| Crystal | Symmetry | Theory | Result |
|---|---|---|---|
| GaSCl | P3m1, #156 | PET-MAD-S 1.6+D3(BJ) (machine-learned potential) | volume of the conventional unit cell (3 atoms) 70.14 Å³ |
| Mg2Pb4TeSSe4 | C2/m | mBEEF | unit-cell volume 644.2 Å³; number of formula units Z 2; volume per atom 26.84 Å³ |
| YAsS | P4/nmm | r2SCAN+rVV10 | volume of the unit cell (Z = 2) 122.7 Å³ |
| SnGeSi | P3m1, #156 | PBE | cell volume V 159.5 Å³; number of formula units Z 2 |
| CaCu2O3 | Pmmn, #59 | r2SCAN+U+rVV10 | cell volume V (Z = 2) 140.5 Å³ |
| ZnBe15Se16 | C2/m | r²SCAN | conventional cell volume (64 atoms) 1038 Å³ |
| In2PSb | C2/m, #12 | LDA | unit cell volume (8 atoms) 187.2 Å³ |
| AgBi2Te4 | R-3m, #166 | r2SCAN+rVV10 | conventional cell volume (hexagonal axes) 655.4 Å³; number of atoms in the cell 21 |